Crystal  Space group  Case  Theory  Result
Al1 Ga2 P3  C222$_1$  -  DD-RSH-CAM  theoretical smallest valence-to-conduction band gap at the same k-point 2.343 eV
ordered Cd$_{0.75}$Zn$_{0.25}$Te  P$\bar{4}$3m  Nd dopant on a Cd site (NdCd), Δμ at the growth limit of lowest defect ΔH$_f$  r2SCAN+rVV10 with HSE06 band edges  defect formation energy with E$_F$ halfway between the VBM and CBM 1.28 eV